Simulation summary

1. tetragonal CdZn<sub>4</sub>O<sub>5</sub> in I-4m2: r2SCAN meta-GGA highest thickness-shear piezoelectric coupling K² 20.0 %, highest e<sub>31</sub>,f under substrate clamping 1.21 C/m2, highest figure of merit for piezoelectric energy harvesting 15.1 GPa